Calculated properties

Crystal; Space group; Case; Functional; Remark; net magnetic moment μ [μB per atom]
Ni2AsP; P21/c; -; r2SCAN meta-GGA; -; 0.00
LaV₂Cu₂; No. 164; -; r2SCAN meta-GGA; the magnetic order is undecided; 0.07
Rh₃Cu₂In; No. 123; lattice fixed to that of Rh₃Zn₂In; HSE06 hybrid DFT; -; 0.35
Fe2(SeO3)3; P63/m; -; PBE+U; in its own antiferromagnetic order; 0.00
PtO; No. 62; -; r2SCAN meta-GGA; -; 0.00
La₆MgFe₂; No. 71; -; r2SCAN meta-GGA; -; 0.04
Pu₇O₁₂; No. 148; -; r2SCAN meta-GGA; -; 1.68
MnTe; No. 11; -; r²SCAN+rVV10; -; 0.00